MACE-MPA-0 (machine-learned potential) run on (11-20)-oriented KSrSb surface in P63/mmc, #194, 11.5 Å thick layer finished: surface energy = 0.42 J/m2